Calculated properties

## In4As2NP (Cm)
DFT-r2SCAN results
cell volume (Z = 2): 386.1 Å³

## Sn4PdAu3 (P2/m)
PET-OMat-S (machine-learned potential) results
cell volume: 184.4 Å³
number of atoms in the cell: 8
volume per atom: 23.05 Å³

## AgFeO(SeO3) (Pca21)
r²SCAN+U+rVV10 results
cell volume: 376.3 Å³
number of atoms in the cell: 28

## Ga2InSe3 (C2/m)
rev-vdW-DF2 results
cell volume (24 atoms): 635.0 Å³
volume per atom: 26.46 Å³

## SnPd (P63/mmc)
SG4 results
cell volume (4 atoms): 78.78 Å³
volume per atom: 19.69 Å³

## Ga3LuSiGe3O14 (C2/m)
SevenNet-0 (machine-learned potential) results
cell volume (Z = 2): 442.5 Å³

## Cu2USi2 (I4/mmm)
DFT-PBEsol results
cell volume (10 atoms): 151.3 Å³

## Ga2Al2As3Bi (R3m)
DFT-r2SCAN results
cell volume (hexagonal axes, 24 atoms): 598.5 Å³

## Na2ScSbSe4 (P2/m)
PET-OMat-S (machine-learned potential) results
cell volume (Z = 1): 200.3 Å³

## VHfTaC2 (R3m)
DFT-PBE results
cell volume (hexagonal axes): 189.9 Å³
number of formula units Z: 3

## LiC (F-43m)
DFT-PBEsol results
cell volume: 102.3 Å³
number of formula units Z: 4

## BiPb3Te2 (P-3m1)
r²SCAN+rVV10 results
cell volume: 202.6 Å³
number of atoms in the cell: 6

## Sn2RhCa (Cmcm)
DFT-r2SCAN results
cell volume: 355.4 Å³
number of atoms in the cell: 16

## Sc2RuCu2 (I4/mmm)
r²SCAN+SOC results
cell volume (Z = 2): 155.2 Å³

## GaInO2 (P63/mmc)
PBE+D3(BJ) results
cell volume: 104.4 Å³
number of formula units Z: 2
volume per atom: 13.05 Å³

## ZnRh4Hf5 (P4/mmm)
DFT-r2SCAN results
cell volume: 173.0 Å³
number of formula units Z: 1
volume per atom: 17.30 Å³

## LuOI (P4/nmm)
r²SCAN+rVV10 results
cell volume: 135.2 Å³
number of atoms in the cell: 6

## Sn2S3Se (Pmc21)
MACE-MPA-0+D3(BJ) (machine-learned potential) results
cell volume: 275.4 Å³
number of atoms in the cell: 12

## ZrHf3S8 (Cmmm)
SevenNet-l3i5 (machine-learned potential) results
cell volume: 483.2 Å³
number of formula units Z: 2

## SnSi3 (P3m1)
WC results
cell volume (8 atoms): 186.7 Å³

## ZnIr (P63/mmc)
DFT-r2SCAN results
cell volume (8 atoms): 110.9 Å³

## Zr2Pd2GaSb (R3m)
DFT-r2SCAN results
cell volume (hexagonal axes, 36 atoms): 739.4 Å³

## Ni3Pt2Pd3 (R3m)
DFT-PBEsol results
cell volume (hexagonal axes): 320.2 Å³
number of formula units Z: 3

## AlNiNd3S7 (P63)
DFT-r2SCAN results
cell volume (24 atoms): 524.2 Å³

## InBAl2P4 (Pm)
GFN1-xTB (tight binding) results
cell volume: 160.6 Å³
number of atoms in the cell: 8

## VO2(R)
DFT-PBE results
cell volume: 60.35 Å³
number of formula units Z: 2
volume per atom: 10.06 Å³

## CuSbS3 (P21/c)
r²SCAN+rVV10 results
cell volume: 460.8 Å³
number of formula units Z: 4
volume per atom: 23.04 Å³

## α-GeTe (R3m)
DFT-PBE results
cell volume (hexagonal axes, 6 atoms): 167.4 Å³

## InLi8 (I4/mmm)
PET-OMat-S (machine-learned potential) results
remark: doubtful: it relaxed to a cell whose proportions differ from the given one's by over 8%
cell volume: 344.7 Å³
number of atoms in the cell: 18

## SnGe4C (P3m1)
DFT-PBEsol results
cell volume: 125.5 Å³
number of formula units Z: 1
volume per atom: 20.91 Å³

## Pb4SnS2Te3 (I4mm)
DFT-PBEsol results
cell volume (20 atoms): 600.6 Å³

## ZrHfN2 (P2/m)
DFT-PBEsol results
cell volume: 138.8 Å³
number of formula units Z: 3
volume per atom: 11.57 Å³